First-principles data

Within DFT (r2SCAN), CuPt-ordered Ga2AsP (space group R3m) is found to have a shear modulus of 52.5 GPa, an elastic modulus of 129 GPa, a negative ratio of transverse to axial strain of 0.23, a ρ of 4.74 g/cm3, a modulus of hydrostatic compression of 79.6 GPa and an A_U of 0.42. Within DFT (r2SCAN), Y6GeTe2S3 (space group C2/m) is found to have a shear modulus of 47.3 GPa, an elastic modulus of 118 GPa, a negative ratio of transverse to axial strain of 0.24, a ρ of 5.39 g/cm3, a modulus of hydrostatic compression of 76.4 GPa and an A_U of 0.90. Within DFT (r2SCAN), YZr5Al3 (space group P6_3/mcm) is found to have a shear modulus of 56.7 GPa, an elastic modulus of 142 GPa, a negative ratio of transverse to axial strain of 0.25, a ρ of 5.42 g/cm3, a modulus of hydrostatic compression of 96.1 GPa and an A_U of 0.19. CuSi64 (space group R-3m) was studied in DFT (r2SCAN), where its shear modulus equals 58.2 GPa, its elastic modulus equals 146 GPa, its negative ratio of transverse to axial strain equals 0.25, its ρ equals 2.38 g/cm3, its modulus of hydrostatic compression equals 97.0 GPa and its A_U equals 0.29. Within DFT (r2SCAN), CaLa2Zn2 (space group P4/mbm) is found to have a shear modulus of 15.5 GPa, an elastic modulus of 40.8 GPa, a negative ratio of transverse to axial strain of 0.32, a ρ of 5.07 g/cm3, a modulus of hydrostatic compression of 36.9 GPa and an A_U of 0.24. Sc6RuGa2 (space group P-62m) was studied in DFT (r2SCAN), where its shear modulus equals 37.5 GPa, its elastic modulus equals 97.2 GPa, its negative ratio of transverse to axial strain equals 0.30, its ρ equals 4.54 g/cm3, its modulus of hydrostatic compression equals 80.1 GPa and its A_U equals 1.6. Ba3Ca2Ge2N6 (space group C2/c) was studied in DFT (r2SCAN), where its shear modulus equals 30.9 GPa, its elastic modulus equals 81.5 GPa, its negative ratio of transverse to axial strain equals 0.32, its ρ equals 5.07 g/cm3, its modulus of hydrostatic compression equals 72.8 GPa and its A_U equals 0.67. Within DFT (r2SCAN), Ba2Al3Ge (space group Pmm2) is found to have a shear modulus of 34 GPa and an elastic modulus of 81 GPa. CaY2SnC (space group P4/mmm) was studied in DFT (r2SCAN), where its shear modulus equals 64.4 GPa, its elastic modulus equals 150 GPa, its negative ratio of transverse to axial strain equals 0.17, its ρ equals 4.87 g/cm3, its modulus of hydrostatic compression equals 74.7 GPa and its A_U equals 0.07. Hf3Ni4As4 (space group Pm) was studied in DFT (r2SCAN), where its shear modulus equals 70.4 GPa, its elastic modulus equals 183 GPa, its negative ratio of transverse to axial strain equals 0.30, its ρ equals 10.2 g/cm3, its modulus of hydrostatic compression equals 149 GPa and its A_U equals 0.09. Within DFT (r2SCAN), PaSc5C5 (space group Cm) is found to have a shear modulus of 85 GPa and an elastic modulus of 206 GPa. TaVW4Mo2 (space group P-4m2) was studied in DFT (r2SCAN), where its shear modulus equals 123 GPa, its elastic modulus equals 321 GPa, its negative ratio of transverse to axial strain equals 0.31, its ρ equals 15.3 g/cm3, its modulus of hydrostatic compression equals 279 GPa and its A_U equals 0.17. Within DFT (r2SCAN), VW2 (space group I4/mmm) is found to have a shear modulus of 112 GPa, an elastic modulus of 296 GPa, a negative ratio of transverse to axial strain of 0.32, a ρ of 15.5 g/cm3, a modulus of hydrostatic compression of 280 GPa and an A_U of 0.26. Within DFT (r2SCAN), Lu5Pb3 (space group P6_3/mcm) is found to have a shear modulus of 46 GPa and an elastic modulus of 113 GPa. Within r2SCAN+rVV10, SrCa4Te5 (space group I4/mmm) is found to have a shear modulus of 26.3 GPa, an elastic modulus of 64.8 GPa, a negative ratio of transverse to axial strain of 0.23, a ρ of 4.45 g/cm3, a modulus of hydrostatic compression of 40.3 GPa and an A_U of 0.67. Within r2SCAN+U, Ho3Ni2TaO9 (space group P21/c) is found to have a shear modulus of 83 GPa and an elastic modulus of 216 GPa.